Computed values

Within r²SCAN+U, Ba2SrFe2O6 [I4/mmm] (at 600 K) is found to have a median free path of the heat carriers of 17 nm, a median vg (heat carriers) of 2.8 km s⁻¹ and a median phonon lifetime (heat-carrying modes) of 5.1 ps.

A vacant O site in strontium aluminum niobate (Sr2AlNbO6) [Fm-3m] (in the growth that favours it most) was studied in r²SCAN with HSE06 band edges, where its formation energy at the VBM for charge state +2 equals -5.23 eV, its formation energy at the VBM for charge state 0 equals 1.92 eV and its formation energy at the VBM for charge state -1 equals 6.09 eV.

Within r²SCAN+rVV10, the K3GaTe3 (0 1 1) surface [P21/c] (Te-terminated, with K and Ga beneath, from the bulk band edges) is found to have a surface electron affinity χ of 3.0 eV.

Within DFT-HSE06, BiRhGeO6 [P-31c] is found to have a calculated bandgap of 0.6 eV.

ScMg2Pt [Cmcm] was studied in DFT-r2SCAN, where its bare conduction-electron plasma energy Ep equals 3.95 eV, its lowest of the three principal unscreened plasma energies equals 3.28 eV, its lowest plasmon energy equals 11.27 eV, its −ε1/ε2 at 633 nm equals 0.49, its solar absorptance of an opaque sample equals 37 % and its visible light transmittance of a 10 nm film equals 32 %.

double perovskite Sr2TbRuO6 was studied in r²SCAN shifted to the HSE06 gap (remark: 4f levels left out), where its calculated excess of the optical onset over the energy gap equals 0.52 eV, its direct optical absorption onset E_onset at 10 μm⁻¹ equals 3.08 eV, its optical absorption coefficient for vertical transitions at a wavelength of 589 nm equals 0.00 per μm and its ideal solar conversion efficiency of a 0.5 micron thick PV cell without phonon-assisted absorption equals 5.6 %.

Within DFT-r2SCAN, Zr2CoSn2 [C2/m] is found to have a NN Co–Sn separation of 2.52 Å and a NN Zr–Co separation of 2.75 Å.

Within DFT-r2SCAN, Mg2Pt2Al [C2/c] is found to have an average Mg Bader charge of 1.61 e, an average Pt Bader charge of -2.48 e and an average Al Bader charge of 1.75 e.

Ca6Al2NF [Fm-3m] was studied in DFT-r2SCAN, where its ε2 at 0.5 eV excluding the intraband (Drude) term equals 3.1, its ε2 at 0.75 eV excluding the intraband (Drude) term equals 1.1, its ε2 at 1 eV excluding the intraband (Drude) term equals 0.87, its ε2 at 1.25 eV excluding the intraband (Drude) term equals 1.5, its ε2 at 1.5 eV excluding the intraband (Drude) term equals 3.2 and its ε2 at 2 eV excluding the intraband (Drude) term equals 6.3.

a PtSi/Si (100) stack, with segregated Ge was studied in DFT-r2SCAN, where its specific interfacial energy equals 0.82 J/m^2.

MgBeZn2O4 [P3m1] was studied in DFT-PBEsol, where its heat of formation equals -2.0 eV/atom.

Within HISS, HfIn2Al [I-4m2] is found to have a lowest zone-center optical phonon frequency (negative if imaginary) of 74.11 cm⁻¹.